Calculated properties

According to r²SCAN+rVV10, GaNiTe (R-3m) has an elastic constant (C11) of 115 GPa, an elastic constant (C12) of 51.1 GPa, an elastic constant (C13) of 30.9 GPa, an elastic constant (C33) of 61.8 GPa, an elastic constant (C44) of 18.1 GPa and an elastic constant (C14) of 8.2 GPa.
According to r²SCAN+rVV10 and r²SCAN, SbBO3 (Cc) has an elastic constant (C11) of 92.6 GPa, an elastic constant (C12) of 27.1 GPa, an elastic constant (C13) of 18.0 GPa, an elastic constant (C22) of 126 GPa, an elastic constant (C23) of 26.8 GPa and an elastic constant (C33) of 27.1 GPa.
At the r2SCAN level, Ca4PNSe (Cmcm) shows an elastic constant (C44) of 36.9 GPa, an elastic constant (C55) of 60.7 GPa and an elastic constant (C66) of 37.9 GPa.
At the r2SCAN level, WMn2B4 (Immm) shows an elastic constant (C11) of 600 GPa, an elastic constant (C12) of 153 GPa, an elastic constant (C13) of 130 GPa, an elastic constant (C22) of 491 GPa, an elastic constant (C23) of 128 GPa and an elastic constant (C33) of 556 GPa.